Calculated properties

Q: What does r²SCAN give for HfPd2 (I4/mmm)?
A: The unit cell volume (6 atoms) is 101.0 Å³ and the volume per atom is 16.83 Å³.

Q: What does r²SCAN give for Cu6Ge2S (P-62m)?
A: The unit cell volume (9 atoms) is 121.0 Å³ and the volume per atom is 13.45 Å³.

Task: estimate the PBEsol result for Nb₂WMo₃ (No. 35).
Answer: volume of the unit cell (12 atoms) 192.2 Å³ and volume per atom 16.02 Å³

Q: What does r²SCAN give for Sc₃Pt (No. 63)?
A: The cell volume V is 351.1 Å³ and the number of atoms in the cell is 16.

Task: estimate the r2SCAN0 result for LiBePO₄ (No. 7).
Answer: unit-cell volume (14 atoms) 134.7 Å³

Q: What does r2SCAN+rVV10 give for MnNb3Se8 (P-6m2)?
A: The cell volume (Z = 1) is 263.6 Å³.

Task: estimate the PET-OMAD-S (machine-learned potential) result for WMo (No. 65).
Answer: cell volume V 186.3 Å³ and number of formula units Z 6

Task: estimate the r2SCAN+U result for BaVF₄ (No. 36).
Answer: volume of the conventional unit cell 372.0 Å³ and number of formula units Z 4

Task: estimate the rev-vdW-DF2 result for Bi₂Ge₃O₉ (No. 176).
Answer: unit-cell volume (Z = 2) 423.9 Å³

Q: What does PET-MAD-S 1.6 (machine-learned potential) give for Mg₆S₅Se (No. 156)?
A: The unit cell volume is 279.5 Å³, the number of formula units Z is 1 and the volume per atom is 23.29 Å³.

Task: estimate the PBE result for Cu₂SSe (No. 156).
Answer: cell volume V 224.2 Å³, number of formula units Z 3 and volume per atom 18.68 Å³

Task: estimate the MEAM (force field) result for Co₄Cu (No. 166).
Answer: volume of the unit cell (hexagonal axes) 168.9 Å³, number of atoms in the cell 15 and volume per atom 11.26 Å³

Task: estimate the r²SCAN result for MgIn2Se4 (I-42m).
Answer: cell volume 402.2 Å³ and number of atoms in the cell 14

Task: estimate the r²SCAN result for Mg₃FeInN₄ (No. 2).
Answer: unit cell volume 438.8 Å³ and number of atoms in the cell 36

Task: estimate the PBEsol result for ZrB (No. 166).
Answer: unit cell volume (hexagonal axes, Z = 6) 163.0 Å³

Q: What does r²SCAN give for Ir4Ni4Ge3Si5 (Pm)?
A: The conventional cell volume is 219.4 Å³, the number of formula units Z is 1 and the volume per atom is 13.71 Å³.

Task: estimate the r2SCAN+U result for KTiF4 (P4/mmm).
Answer: conventional cell volume 100.9 Å³ and number of formula units Z 1

Q: What does PBEsol give for Cd₄ZnS₃Se₂ (No. 8)?
A: The volume of the conventional unit cell is 496.1 Å³ and the number of formula units Z is 2.

Q: What does r²SCAN give for Th₂CmO₆ (No. 164)?
A: The unit-cell volume is 127.8 Å³, the number of atoms in the cell is 9 and the volume per atom is 14.20 Å³.

Task: estimate the HSE06 result for VAu₂ (No. 63) (remark: doubtful).
Answer: volume of the unit cell 204.4 Å³ and number of formula units Z 4

Task: estimate the SevenNet-l3i5 (machine-learned potential) result for MgF2 (Pa-3).
Answer: unit cell volume 125.8 Å³ and number of atoms in the cell 12

Q: What does SevenNet-0+D3(BJ) (machine-learned potential) give for MoWS₄ (No. 12)?
A: The conventional cell volume (24 atoms) is 412.8 Å³.

Q: What does r2SCAN+rVV10 give for GeNBr (No. 5)?
A: The unit cell volume is 796.7 Å³ and the number of formula units Z is 12.

Q: What does r²SCAN give for GdLuSiO₅ (No. 14)?
A: The volume of the conventional unit cell is 398.7 Å³ and the number of atoms in the cell is 32.